DFT results

crystal & symmetry & case & functional & remark & result \\
\hline
Ca2ZnAsP & Cmc21 & at 600 K & DFT-r2SCAN & - & median free path (heat carriers) 11 nm; median speed (heat carriers) 2.7 km/s; median lifetime (heat carriers) 3.6 ps \\
Sr$_{6}$TiO$_{8}$ & Fm$\bar{3}$m & - & DFT-r2SCAN & - & energy of formation -3.07 eV per atom \\
CoPd$_{4}$Pt$_{5}$ & P4/mmm & - & DFT-r2SCAN & - & absorption of a small sphere in water (400 to 700 nm) 12 μm²/μm³; absorption of a small sphere in water (700 to 1350 nm) 2.4 μm²/μm³ \\
VCo2Al3 & P4/mmm & - & r²SCAN with spin–orbit coupling & - & orbital moments (spins along c, V) -0.017 μB; orbital moments (spins along a, V) -0.020 μB \\
Nb6Mo2WPt3 & Immm & - & DFT-PBEsol & doubtful: the cell and its end members may not have kept one structure & energy of mixing from Nb2MoPt and Nb2WPt in the Fm-3m structure -2.152 meV/atom \\
V$_{3}$W$_{5}$ & P4/mmm & neutral vanadium-on-tungsten antisite defect (next to 5 V and 9 W), 32 atoms/cell & optB88-vdW & - & density of states within about 0.4 eV of the Fermi level 0.670 states/eV per atom \\
B2 ScCd & Pm-3m & - & the RPA on the volume (on r²SCAN's orbitals) & - & volume by the RPA 21.47 Å³ per atom \\
WMoRhPt & Pmmm & - & MACE-MPA-0 (machine-learned potential) & - & bulk modulus 296 GPa \\